r2SCAN predicts that Sr₅CuF₁₂ (Amm2) has a unit cell volume of 534.2 Å³, a number of formula units Z of 2 and a volume per atom of 14.84 Å³.

r²SCAN+U gives CrOF₃ (P4₁) a unit cell volume of 235.4 Å³ and a number of formula units Z of 4.

PBEsol gives SrTiIrAl (F4̄3m) a unit cell volume of 285.0 Å³ and a number of formula units Z of 4.

r2SCAN predicts that NdB₂C (Pmma) has a unit cell volume of 98.32 Å³ and a number of atoms in the cell of 8.